Calculations on MoTa2Se6 (space group #12) with r2SCAN+rVV10 yield a Ta 5d contribution to N(EF) in states per eV per Ta atom of 0.35, a Mo 4d contribution to N(EF) in states per eV per Mo atom of 0.68 and a Se 4p contribution to N(EF) in states per eV per Se atom of 0.19.
With DFT-r2SCAN, we obtain for CaSr2SiO (space group #123) a Sr 4d contribution to N(EF) in states per eV per Sr atom of 0.009, a Ca 3d contribution to N(EF) in states per eV per Ca atom of 0.010, a Si 3p contribution to N(EF) in states per eV per Si atom of 0.014 and an O 2p contribution to N(EF) in states per eV per O atom of 0.00.
With DFT-r2SCAN, we obtain for PdFe2Sc8 (space group #12) a Sc 3d contribution to N(EF) in states per eV per Sc atom of 0.64, a Fe 3d contribution to N(EF) in states per eV per Fe atom of 0.40 and a Pd 4d contribution to N(EF) in states per eV per Pd atom of 0.072.
With DFT-r2SCAN, we obtain for Al3Ag2Y (space group #191) an Y 4d contribution to N(EF) in states per eV per Y atom of 0.57, an Ag 4d contribution to N(EF) in states per eV per Ag atom of 0.040 and an Al 3p contribution to N(EF) in states per eV per Al atom of 0.18.
With DFT-r2SCAN, we obtain for Pt3Se4 (space group #227) a Pt 5d contribution to N(EF) in states per eV per Pt atom of 0.26 and a Se 4p contribution to N(EF) in states per eV per Se atom of 0.23.
With DFT-r2SCAN, we obtain for MnRu6Ga5 (space group Cmmm) a Mn 3d contribution to N(EF) in states per eV per Mn atom of 0.35, a Ru 4d contribution to N(EF) in states per eV per Ru atom of 1.25, a Ga 4s contribution to N(EF) in states per eV per Ga atom of 0.014 and a Ga 4p contribution to N(EF) in states per eV per Ga atom of 0.13.
With DFT-r2SCAN, we obtain for SnPd15Y4 (space group #123) an Y 4d contribution to N(EF) in states per eV per Y atom of 0.30, a Pd 4d contribution to N(EF) in states per eV per Pd atom of 0.12, a Sn 5s contribution to N(EF) in states per eV per Sn atom of 0.020 and a Sn 5p contribution to N(EF) in states per eV per Sn atom of 0.27.
With DFT-r2SCAN, we obtain for Zn3CuTi2 (space group #25) a Ti 3d contribution to N(EF) in states per eV per Ti atom of 0.88, a Cu 3d contribution to N(EF) in states per eV per Cu atom of 0.11 and a Zn 3d contribution to N(EF) in states per eV per Zn atom of 0.013.
Calculations on BaLa3Te4 (space group Cmmm) with r2SCAN+rVV10 yield a Ba 5d contribution to N(EF) in states per eV per Ba atom of 0.48, a La 5d contribution to N(EF) in states per eV per La atom of 0.98, a La 4f contribution to N(EF) in states per eV per La atom of 0.22, a Te 5s contribution to N(EF) in states per eV per Te atom of 0.003 and a Te 5p contribution to N(EF) in states per eV per Te atom of 0.065.
Calculations on titanium nitride with DFT-r2SCAN yield a Ti 3d contribution to N(EF) in states per eV per Ti atom of 0.69 and a N 2p contribution to N(EF) in states per eV per N atom of 0.10.
Calculations on Cr5B2P (space group #140) with DFT-r2SCAN yield a Cr 3d contribution to N(EF) in states per eV per Cr atom of 0.98, a B 2p contribution to N(EF) in states per eV per B atom of 0.058 and a P 3p contribution to N(EF) in states per eV per P atom of 0.034.
With DFT-r2SCAN, we obtain for MoWC2 (space group #44) a W 5d contribution to N(EF) in states per eV per W atom of 0.067, a Mo 4d contribution to N(EF) in states per eV per Mo atom of 0.086 and a C 2p contribution to N(EF) in states per eV per C atom of 0.010.
With DFT-r2SCAN, we obtain for ZnPtTi2 (space group #139) a Ti 3d contribution to N(EF) in states per eV per Ti atom of 0.96, a Pt 5d contribution to N(EF) in states per eV per Pt atom of 0.34 and a Zn 3d contribution to N(EF) in states per eV per Zn atom of 0.022.
Calculations on MnCoCuGa (space group F-43m) with DFT-r2SCAN yield a Mn 3d contribution to N(EF) in states per eV per Mn atom of 0.40, a Co 3d contribution to N(EF) in states per eV per Co atom of 0.46, a Cu 3d contribution to N(EF) in states per eV per Cu atom of 0.13, a Ga 4s contribution to N(EF) in states per eV per Ga atom of 0.051 and a Ga 4p contribution to N(EF) in states per eV per Ga atom of 0.26.
With DFT-r2SCAN, we obtain for AlMn2TiC2 (space group #194) a Ti 3d contribution to N(EF) in states per eV per Ti atom of 0.62, a Mn 3d contribution to N(EF) in states per eV per Mn atom of 0.73, an Al 3p contribution to N(EF) in states per eV per Al atom of 0.14 and a C 2p contribution to N(EF) in states per eV per C atom of 0.087.
With DFT-r2SCAN, we obtain for ZnPd14Hf (space group #123) a Hf 5d contribution to N(EF) in states per eV per Hf atom of 0.17, a Pd 4d contribution to N(EF) in states per eV per Pd atom of 0.90 and a Zn 3d contribution to N(EF) in states per eV per Zn atom of 0.005.
Calculations on Ag2Pd5Hf (space group #139) with DFT-r2SCAN yield a Hf 5d contribution to N(EF) in states per eV per Hf atom of 0.50, a Pd 4d contribution to N(EF) in states per eV per Pd atom of 0.16 and an Ag 4d contribution to N(EF) in states per eV per Ag atom of 0.064.
With DFT-r2SCAN, we obtain for Al2Zr5Sb (space group #140) a Zr 4d contribution to N(EF) in states per eV per Zr atom of 1.32, an Al 3p contribution to N(EF) in states per eV per Al atom of 0.30, a Sb 5s contribution to N(EF) in states per eV per Sb atom of 0.013 and a Sb 5p contribution to N(EF) in states per eV per Sb atom of 0.077.
With DFT-r2SCAN, we obtain for Ni7As (space group #225) a Ni 3d contribution to N(EF) in states per eV per Ni atom of 0.90, an As 4s contribution to N(EF) in states per eV per As atom of 0.044 and an As 4p contribution to N(EF) in states per eV per As atom of 0.28.
With DFT-r2SCAN, we obtain for Mg2Pt4Cu3 (space group C2/m) a Pt 5d contribution to N(EF) in states per eV per Pt atom of 0.32 and a Cu 3d contribution to N(EF) in states per eV per Cu atom of 0.12.
Calculations on Ca2AuGe3 (space group Fddd) with DFT-r2SCAN yield a Ca 3d contribution to N(EF) in states per eV per Ca atom of 0.17, an Au 5d contribution to N(EF) in states per eV per Au atom of 0.029, a Ge 4s contribution to N(EF) in states per eV per Ge atom of 0.004 and a Ge 4p contribution to N(EF) in states per eV per Ge atom of 0.14.
With DFT-r2SCAN, we obtain for Zn5La2Si3 (space group #115) a La 5d contribution to N(EF) in states per eV per La atom of 0.61, a La 4f contribution to N(EF) in states per eV per La atom of 0.089, a Zn 3d contribution to N(EF) in states per eV per Zn atom of 0.009 and a Si 3p contribution to N(EF) in states per eV per Si atom of 0.24.
With DFT-r2SCAN, we obtain for Be2CuPd3 (space group #123) a Pd 4d contribution to N(EF) in states per eV per Pd atom of 0.16 and a Cu 3d contribution to N(EF) in states per eV per Cu atom of 0.13.
Calculations on In2La (space group #74) with DFT-r2SCAN yield a La 5d contribution to N(EF) in states per eV per La atom of 0.74, a La 4f contribution to N(EF) in states per eV per La atom of 0.068, an In 5s contribution to N(EF) in states per eV per In atom of 0.030 and an In 5p contribution to N(EF) in states per eV per In atom of 0.19.
With DFT-r2SCAN, we obtain for C15 Laves phase Rh2Ce a Ce 5d contribution to N(EF) in states per eV per Ce atom of 0.40, a Ce 4f contribution to N(EF) in states per eV per Ce atom of 2.15 and a Rh 4d contribution to N(EF) in states per eV per Rh atom of 0.50.
With DFT-r2SCAN, we obtain for In9Rh4Sc11 (space group #65) a Sc 3d contribution to N(EF) in states per eV per Sc atom of 0.61, a Rh 4d contribution to N(EF) in states per eV per Rh atom of 0.19, an In 5s contribution to N(EF) in states per eV per In atom of 0.018 and an In 5p contribution to N(EF) in states per eV per In atom of 0.23.
With DFT-r2SCAN, we obtain for ZnAgScLa (space group #216) a La 5d contribution to N(EF) in states per eV per La atom of 1.03, a La 4f contribution to N(EF) in states per eV per La atom of 0.12, a Sc 3d contribution to N(EF) in states per eV per Sc atom of 1.03, an Ag 4d contribution to N(EF) in states per eV per Ag atom of 0.084 and a Zn 3d contribution to N(EF) in states per eV per Zn atom of 0.011.
Calculations on InAu5Sb2 (space group #11) with DFT-r2SCAN yield an Au 5d contribution to N(EF) in states per eV per Au atom of 0.084, an In 5s contribution to N(EF) in states per eV per In atom of 0.11, an In 5p contribution to N(EF) in states per eV per In atom of 0.25, a Sb 5s contribution to N(EF) in states per eV per Sb atom of 0.038 and a Sb 5p contribution to N(EF) in states per eV per Sb atom of 0.45.
With r2SCAN+rVV10, we obtain for FeMnTe4 (space group #10) a Mn 3d contribution to N(EF) in states per eV per Mn atom of 0.24, a Fe 3d contribution to N(EF) in states per eV per Fe atom of 0.44, a Te 5s contribution to N(EF) in states per eV per Te atom of 0.012 and a Te 5p contribution to N(EF) in states per eV per Te atom of 0.48.
Calculations on Zn5Fe3 (space group #65) with DFT-r2SCAN yield a Fe 3d contribution to N(EF) in states per eV per Fe atom of 0.52 and a Zn 3d contribution to N(EF) in states per eV per Zn atom of 0.009.
With DFT-r2SCAN, we obtain for NiNbP2 (space group #62) a Nb 4d contribution to N(EF) in states per eV per Nb atom of 0.45, a Ni 3d contribution to N(EF) in states per eV per Ni atom of 0.37 and a P 3p contribution to N(EF) in states per eV per P atom of 0.17.
With DFT-r2SCAN, we obtain for CuNiSrSi (space group #164) a Sr 4d contribution to N(EF) in states per eV per Sr atom of 0.35, a Ni 3d contribution to N(EF) in states per eV per Ni atom of 0.49, a Cu 3d contribution to N(EF) in states per eV per Cu atom of 0.070 and a Si 3p contribution to N(EF) in states per eV per Si atom of 0.30.